- HfZrZnN (C2/m): PET-OMat-S (machine-learned potential) volume 16 Å³/atom
- Ca₂CuWO₆ (P2₁/c, monoclinic): r2SCAN meta-GGA volume 12 Å³/atom
- Nb₂Ni (I4/mcm, tetragonal): DFT (PBEsol) volume 15 Å³/atom
- Ta6V7 (R-3m): r2SCAN meta-GGA volume 16 Å³/atom